Simulation summary

DFT (r2SCAN) predicts that Cu2GaS3 (space group Cc) has a cell volume (24 atoms) of 436.6 Å³.

DFT (r2SCAN) gives orthorhombic Ti3NbIn2 (space group Cmmm) a unit cell volume (24 atoms) of 441.8 Å³.

MACE-MPA-0 (machine-learned potential) predicts that PbSi2C3 (space group P3m1) has a unit cell volume of 78.28 Å³ and a number of formula units Z of 1.

r2SCAN+U+rVV10 gives Cu2In2O5 (space group Pna21) a conventional cell volume of 424.1 Å³ and a number of atoms in the cell of 36.

SG4 predicts that Ba2NI (space group R-3m) has a unit-cell volume (hexagonal axes, Z = 3) of 364.9 Å³.

DFT (r2SCAN) gives tetragonal cadmium oxyorthosilicate (Cd3SiO5) (space group P42/mcm) a volume of the conventional unit cell (18 atoms) of 233.3 Å³ and a volume per atom of 12.96 Å³.

DFT (r2SCAN) gives orthorhombic dineodymium trisulfide (Nd2S3) (space group Pnma) a volume of the unit cell (20 atoms) of 478.0 Å³.

DFT (r2SCAN) gives monoclinic SrScAlTiO6 (space group Pc) a cell volume (20 atoms) of 212.0 Å³.

DFT (r2SCAN) gives Sc8Co12ZnSi3 (space group P-3m1) a unit cell volume of 335.8 Å³, a number of formula units Z of 1 and a volume per atom of 13.99 Å³.

DFT (r2SCAN) gives monoclinic Mo10AlSn (space group C2/m) a volume of the unit cell of 381.1 Å³ and a number of formula units Z of 2.

hybrid DFT (HSE06) predicts that orthorhombic Sc2WN4 (space group Fddd) has a unit cell volume (Z = 8) of 720.9 Å³ and a volume per atom of 12.87 Å³.

optB86b-vdW gives Ba3As2S6 (space group R3c) a unit cell volume (hexagonal axes) of 1811 Å³ and a number of formula units Z of 6.

PET-OMAD-S (machine-learned potential) gives monoclinic Ge8Se7Te (space group C2/m) a conventional cell volume of 704.3 Å³, a number of formula units Z of 2 and a volume per atom of 22.01 Å³.

DFT-PBEsol gives orthorhombic TiVSi4 (space group Amm2) a cell volume of 159.7 Å³ and a number of atoms in the cell of 12.

DFT (r2SCAN) gives monoclinic CaPd3As2 (space group C2/m) a unit cell volume of 648.4 Å³ and a number of formula units Z of 6.

DFT-PBE gives TaVC (space group P3m1) a cell volume (Z = 5) of 188.1 Å³.

MACE-MPA-0 (machine-learned potential) gives orthorhombic Ba2SrAu3Zn6Ga3 (space group Fmm2) a unit cell volume (60 atoms) of 1357 Å³.

DFT (r2SCAN) predicts that orthorhombic GeSb2SeTe3 (space group Imm2) has a unit cell volume of 441.1 Å³ and a number of atoms in the cell of 14.

BEEF-vdW gives YScAg2Ge2 (space group P3m1) a volume of the unit cell of 123.0 Å³, a number of formula units Z of 1 and a volume per atom of 20.50 Å³.

hybrid DFT (HSE06) gives rhombohedral TlBa2NbO6 (space group R-3) a volume of the unit cell (hexagonal axes) of 443.4 Å³ and a number of formula units Z of 3.

DFT-PBEsol gives Ti7Ta3C8 (space group Pm) a cell volume of 199.3 Å³ and a number of atoms in the cell of 18.

BEEF-vdW gives CdTl4P4S (space group R3m) a unit-cell volume (hexagonal axes, Z = 3) of 864.5 Å³.

DFT (r2SCAN) gives tetragonal barium metatitanate a cell volume of 64.89 Å³ and a number of formula units Z of 1.

DFT (LDA) gives monoclinic RbCdClBr2 (space group P21/m) a cell volume (10 atoms) of 296.1 Å³.